Zr₄SbN₃ [P6₃/mmc]
functional: r²SCAN
cell volume V: 233.6 Å³
number of atoms in the cell: 16

Mo₄Cr [I4/m]
functional: PET-OMat-S (machine-learned potential)
cell volume V: 150.0 Å³
number of formula units Z: 2

CoFeInO4 [R3m]
functional: r2SCAN+U
conventional cell volume (hexagonal axes, Z = 3): 249.9 Å³
volume per atom: 11.90 Å³

CaAuZn₂Si [I4mm]
functional: HSE06
unit cell volume (10 atoms): 191.1 Å³
volume per atom: 19.11 Å³

Au₃Bi₃In₂Sn [P3m1]
functional: PET-OMAD-S (machine-learned potential)
unit cell volume: 235.5 Å³
number of formula units Z: 1

TiReSe₄ [P6̄m2]
functional: PBE+D3(BJ)
cell volume V (Z = 1): 121.4 Å³
volume per atom: 20.24 Å³

CuNiS4 [P21/c]
functional: r²SCAN
unit-cell volume (Z = 2): 187.6 Å³

V5Al2 [C2/m]
functional: r²SCAN
unit cell volume: 197.8 Å³
number of atoms in the cell: 14